First-principles data

## triclinic V2W2O11 (space group P-1)
r2SCAN+U, harmonic results
first phononic bandgap edge ratio f_upper/f_lower from r2SCAN+U (1 when there is no gap): 1.01
r2SCAN+U ZPE: 75.6 meV atom⁻¹
lattice vibrational entropy at 298 K from r²SCAN+U harmonic phonons: 282 J/(mol K)

## monoclinic Li3CrF6 (space group P21/c)
harmonic phonons (r2SCAN+U, with PBEsol+U's Born charges) results
first phononic bandgap edge ratio f_upper/f_lower from r2SCAN+U (1 when there is no gap): 1
r2SCAN+U ZPE: 58.7 meV atom⁻¹
lattice vibrational entropy at 298 K from r²SCAN+U harmonic phonons: 205 J/(mol K)
harmonic isochoric heat capacity at 298 K from r2SCAN with a Hubbard U correction: 202 J/(mol K)